DFT results

compound; symmetry; functional; remark; total spin moment per formula unit [μB]
Sr-Ir-Al compound Sr2IrAl; R3m, rhombohedral; optB86b-vdW; -; 0.00
lithium iron scandium oxide Li2FeScO4; I-4m2, tetragonal; r2SCAN+U; -; 0.00
CrSb7As24Te48; Cm, monoclinic; r2SCAN+rVV10; the magnetic order is undecided; 3.00
Na2Si9P2; P-4m2, tetragonal; r2SCAN+rVV10; -; 0.00
FeAlVO5; C2/c; r2SCAN+U; -; 4.0
Fe-Co compound FeCo3; Pm-3m, cubic; r2SCAN meta-GGA; -; 8.13
HfNAt; Pmmn, orthorhombic; r2SCAN+rVV10; -; 0.00
ZrCoAs; F-43m; DFT (PBE); -; 0.00
Hf-Ta-Al compound Hf2Ta2Al3; P6/mmm, hexagonal; r2SCAN meta-GGA; -; 0.00
barium iron hafnium oxide BaFe2HfO6; R32, rhombohedral; revTPSS; another spin order may be lower; 6.26
Sr-Ca-Mg compound SrCa2Mg; Cmcm, orthorhombic; r2SCAN meta-GGA; -; 0.1
gold indium telluride AuInTe2; P-42m, tetragonal; r2SCAN+rVV10; -; 0.00
NiO; Fm-3m; r2SCAN+rVV10; -; 0.00
Zn12PbSn5Si6P24; C2, monoclinic; r2SCANh; -; 0.00
Co-Ni-Ga compound Co2NiGa3; P-3m1, trigonal; r2SCAN meta-GGA; -; 1.88
Cu-Ag compound Cu8Ag; I4/mmm, tetragonal; r2SCAN meta-GGA; -; 0.00
NaB3As; P-3m1, trigonal; r2SCAN+rVV10; -; 0.00
Ca-Tl-Sn compound Ca4Tl3Sn; P4/mmm, tetragonal; r2SCAN meta-GGA; -; 0.00
sodium calcium chloride Na2CaCl4; Pbam, orthorhombic; r2SCAN meta-GGA; -; 0.00
NaCrGe2O6; C2/c, monoclinic; DFT (PBE); -; 3.0
C15 LaRu2; Fd-3m; HSE06+D3; -; 0.00
Ni2Si3P; Pn-3m, cubic; DFT (PBE); -; 0.00
sodium gallium fluoride Na2GaF5; Cmcm, orthorhombic; r2SCAN meta-GGA; -; 0.00
Co-Pd-Ni compound CoPd2Ni; Cm, monoclinic; DFT (PBEsol); another spin order may be lower; 3.31
Fe2RuCo3Ga6; C2/m; r2SCAN+rVV10; "doubtful; another spin order may be lower"; 2.71
In4Sb3As; P-43m, cubic; r2SCAN+rVV10; -; 0.00
Ni-Pt-Al compound NiPtAl4; R-3m, rhombohedral; r2SCAN meta-GGA; -; 0.00
Rb2VO3F; Pnma, orthorhombic; r2SCAN meta-GGA; -; 0.00
RhMn; Pm-3m; DFT-LDA; other calculations of this phase find no net moment; 3.95
Mn-Fe-Co compound MnFe3Co2; Pm, monoclinic; v2-sregTM; another spin order may be lower; 13.16
Li-Mn-Zn compound Li3Mn2Zn3; P4mm, tetragonal; DFT (PBEsol); another spin order may be lower; 7.24
chromium germanide CrGe4; C2, monoclinic; r2SCAN meta-GGA; -; 0.00